compound	space group	method	result
La3Au3BiSb3	C2	strained cells' stresses (r2SCAN)	longitudinal elastic constant cl (input to AMSET) 128 GPa
Ca2Sn3O8	P63mc	r2SCAN	single-axis rms displacement u_rms (Ca, 298 K) 0.087 angstrom; single-axis rms displacement u_rms (Sn, 298 K) 0.072 angstrom; single-axis rms displacement u_rms (O, 298 K) 0.088 angstrom